T′-phase lanthanum copper oxide was studied in MACE-MPA-0 (machine-learned potential), where its cell volume V equals 205.4 Å³ and its number of formula units Z equals 2. bismuthinite (Bi2S3) (Pnma) was studied in rVV10, where its volume of the unit cell (Z = 4) equals 520.2 Å³. Ag2Pt (P-3m1) was studied in r2SCAN, where its unit cell volume equals 48.96 Å³ and its number of formula units Z equals 1. Within PET-OMat-S (machine-learned potential), ZrVAg (P4/nmm) is found to have a volume of the unit cell of 108.7 Å³, a number of atoms in the cell of 6 and a volume per atom of 18.11 Å³. Within SevenNet-0 (machine-learned potential), Co3Cu (P-6m2) is found to have a conventional cell volume (Z = 1) of 44.30 Å³. magnesium gallium oxide (MgGa2O4) (R3m) was studied in r2SCAN, where its unit cell volume (hexagonal axes, 84 atoms) equals 866.9 Å³ and its volume per atom equals 10.32 Å³. silicon ditelluride (SiTe2) (P-3m1) was studied in LDA, where its unit cell volume equals 78.56 Å³ and its number of formula units Z equals 1. Within rev-vdW-DF2, Sc2Se (P-3m1) is found to have a conventional cell volume of 199.6 Å³ and a number of atoms in the cell of 9.